Calculated properties

Task: estimate the r²SCAN result for monoclinic Ba2O2S2Si in P21/m.
Answer: average electron effective mass 0.71 m_e

Q: What does HSE give for tetragonal AgCuInTe4Tl in I-4 (remark: doubtful: the gap is so narrow that the bands may be inverted)?
A: The average electron effective mass is 0.03 m_e.